DFT results

compound	space group	system	method	strongest infrared line between 1800 and 2500 cm⁻¹ [cm⁻¹]	strength of the strongest infrared line between 1800 and 2500 cm⁻¹ [km/mol per formula unit]	strength per volume of all the infrared lines between 1800 and 2500 cm⁻¹ [km/mol per Å³]	share of the strongest infrared line between 1800 and 2500 cm⁻¹ in the strength of all [%]	highest vibration at Γ, without the longitudinal shift [cm⁻¹]
Sr4Zr3(CN2)10	P21212, #18	window: 1800 2500	r2SCAN	2082	20478	97.42	26	2244